At the DFT (LDA) level, AgHg2GaS4 [I-42m] (+2% biaxial strain in the (001) plane) (remark: without LO-TO splitting) shows an ω_max(Γ) of 339 cm^-1.